Y6FeSn2 (P-62m) | DFT (r2SCAN) | plasma energy ħω_p: 1.32 eV | root mean square (RMS) electron velocity on the Fermi surface: 2.49 ×10⁵ m/s | ρλ: 74.4 ×10⁻¹⁶ Ω m² | smallest principal plasma frequency: 1.04 eV | largest principal value of ω_p: 1.75 eV | ρλ product along the best axis: 43.9 ×10⁻¹⁶ Ω m²